Computed values

GaAl2Si2As3 (space group P63mc) by r2SCAN+rVV10 -> net magnetic moment μ 0.0 μB/atom
Sn4Pt3U3 (space group I-43d) by DFT-r2SCAN -> net magnetic moment μ 0.0 μB/atom
Pd2FeTi (space group I4/mmm) by DFT-HSE06 -> net magnetic moment μ 0.7 μB/atom
B1 strontium oxide by HSEsol -> net magnetic moment μ 0.0 μB/atom
Mn6NiGaN2 (space group Fm-3m) by DFT-r2SCAN -> net magnetic moment μ 2.1 μB/atom
ZrCo2Al (space group Pm-3m) by DFT-HSE06 -> net magnetic moment μ 0.4 μB/atom [lab value: ZrCo2Al (Fm-3m): saturation moment per atom 0.152 μB (at 4.2 or 5 K)]
PdIrO4 (space group Cmmm), +2.25% biaxial strain parallel to (001), zero out-of-plane strain by LDA+SOC -> net magnetic moment μ 0.0 μB/atom
YbCsS2 (space group R-3m) by r2SCAN+rVV10 -> net magnetic moment μ 0.0 μB/atom
CdAg2SiTe3S (space group P1) by HSE06+D3 -> net magnetic moment μ 0.0 μB/atom
Co2Bi2O5 (space group Ima2) by r2SCAN+U+rVV10 -> net magnetic moment μ 0.0 μB/atom
Co3CuTl2F12 (space group P1) by r2SCAN+U -> net magnetic moment μ 0.0 μB/atom
KFeO2 (potassium ferrite) (space group Pbca) by r2SCAN+U -> net magnetic moment μ 0.0 μB/atom
Mn2O3 (manganese(III) oxide) (space group Pbca) by r2SCAN+U -> net magnetic moment μ 1.6 μB/atom
Ti6C5H (space group C2/m) by DFT-r2SCAN -> net magnetic moment μ 0.0 μB/atom
PbFe5 (space group P-3m1) by AM05 -> net magnetic moment μ 2.0 μB/atom
CeSrI4 (space group C2/c), (100) face, film thickness 4.2 Å by DFT-PBEsol -> net magnetic moment μ 0.3 μB/atom
SnTiO2 (space group P2/m) by r2SCAN+U+rVV10 (remark: the magnetic order is undecided) -> net magnetic moment μ 0.0 μB/atom
UMnTe3 (space group Cmcm) by r2SCAN+rVV10 -> net magnetic moment μ 1.4 μB/atom
ZnNi5Ti6 (space group C2/m) by DFT-r2SCAN -> net magnetic moment μ 0.3 μB/atom
W3VB2 (space group Cm) by DFT-r2SCAN -> net magnetic moment μ 0.0 μB/atom
Fe2Ni9Si (space group P4/mmm) by WC -> net magnetic moment μ 0.8 μB/atom
Ti3RhAl3Sn2 (space group P-62m), on the lattice of Sc3RhAl3Sn2 by DFT-HSE06 -> net magnetic moment μ 0.4 μB/atom
NiGa2S4 (nickel gallium sulfide) (space group P-3m1) by r2SCAN+rVV10 -> net magnetic moment μ 0.0 μB/atom
RuBi2CaO6 (space group C2) by DFT-r2SCAN -> net magnetic moment μ 0.0 μB/atom